DFT (r2SCAN) gives NbWAl6 (P4/mmm) an imaginary part of the dielectric constant due to interband transitions at 3 eV of 27 and an imaginary part of the dielectric constant due to interband transitions at 5 eV of 14.
DFT (r2SCAN) predicts that CuMg2InS4 (I-42m) has a longitudinal e_max of 0.31 C m⁻², a longitudinal d_max of 4.6 pC/N, a largest shear component of the piezoelectric strain tensor of 8.8 pC/N, an absolute value of the hydrostatic piezoelectric modulus dh of 0.0 pC/N, a largest longitudinal piezoelectric voltage constant of 63.4 mV m/N and a maximum k_t² of 1.2 %.